vanadium molybdenum nitride (VMoN) [P31m, No. 157] | PET-OMat-S (machine-learned potential) | cell volume V (9 atoms): 102.8 Å³ | volume per atom: 11.42 Å³
KNaYScSe4 [P2/m, No. 10] | PET-OMAD-S (machine-learned potential) | volume of the conventional unit cell: 204.9 Å³ | number of formula units Z: 1 | volume per atom: 25.61 Å³
BaIr3Si2 [P6/mmm] | r2SCAN | unit-cell volume: 104.8 Å³ | number of atoms in the cell: 6 | volume per atom: 17.47 Å³
Cr3Si-type Nb3Sb | r2SCAN | cell volume V (8 atoms): 147.3 Å³
lanthanum bismuth scandium oxide (LaBiSc2O6) [R32, No. 155] | PBE | volume of the unit cell (hexagonal axes, 30 atoms): 404.2 Å³
tungsten nickel silicide (W2Ni3Si) [P63/mmc, No. 194] | PBE | unit cell volume: 147.5 Å³ | number of formula units Z: 2 | volume per atom: 12.29 Å³
calcium phosphide (Ca3P2) [C2/m, No. 12] | r2SCAN+rVV10 | volume of the unit cell (30 atoms): 807.0 Å³
RaCm2F8 [C2/m, No. 12] | r2SCAN | conventional cell volume (22 atoms): 344.7 Å³